First-principles data

1. FeScIrO$_6$ (#143): r2SCAN+U (remark: the magnetic order is undecided) total magnetic moment per formula unit 0.00 μB
2. RhCo (#38): PBE (remark: another spin order may be lower) magnetic moment per formula unit 2.09 μB
3. MgCoGa (#74): PBEsol (remark: the magnetic order is undecided) net magnetic moment 0.89 μB per formula unit
4. Li2TiVO4 (P-1): r2SCAN magnetic moment per formula unit 0.00 μB